## Rb$_{2}$CdSnS$_{4}$ (#121), gap: own, wavelength: 589, thickness: 500
r2SCAN with independent particles and HSEsol's gap, at long wavelengths results
long-wavelength refractive index (IPA): 2.15
zero-frequency birefringence at the independent-particle level: 0.173

## V3MoO6 (R3), gap: HSE06, wavelength: 589, thickness: 50
r2SCAN+U with independent particles and HSE06's gap, at long wavelengths results
long-wavelength refractive index (IPA): 2.44
zero-frequency birefringence at the independent-particle level: 0.027